First-principles data

Compound, Symmetry, Case, Theory, Formation energy with Fermi level at valence band top (charge +2) [eV], Formation energy with Fermi level at valence band top (charge 0) [eV], Formation energy with Fermi level at valence band top (charge -1) [eV]
rock-salt MgS, Fm-3m, "N on S's site, in the growth that favours it most", r2SCAN with HSE06 band edges, 0.77, 2.25, 3.10